DFT results

| Formula | Symmetry | Theory | Excess of the least direct gap over the band gap by DD-r2SCANH [eV] |
|---|---|---|---|
| TlPS4 | I-4 | DD-r2SCANH with spin-orbit coupling | 0.00 |
| half-Heusler TiPdSn | - | DD-r2SCANH with spin-orbit coupling | 0.77 |
| wurtz-stannite Ag2HgGeS4 | - | DD-r2SCANH with spin-orbit coupling | 0.00 |
| Be2GeS4 | P-42m | DD-r2SCANH with spin-orbit coupling | 0.00 |
| Sc2S3 | Cmc21 | DD-r2SCANH | 0.65 |
| Zn2InPN4 | Pmn21 | DD-r2SCANH with spin-orbit coupling | 0.01 |
| MoF6 | Pnma | DD-r2SCANH with spin-orbit coupling | 0.00 |
| Ag2CdGeSe2S2 | C2 | DD-r2SCANH with spin-orbit coupling | 0.00 |
| LaNb7O12 | P21/c | DD-r2SCANH with spin-orbit coupling | 0.00 |